Simulation summary

formula, symmetry, theory, result
SrCd2UO6, R3, r²SCAN, cell volume (hexagonal axes) 452.7 Å³; number of formula units Z 3
HfTiN2, Pmmn, PET-OMat-S (machine-learned potential), unit cell volume 86.07 Å³; number of formula units Z 2; volume per atom 10.76 Å³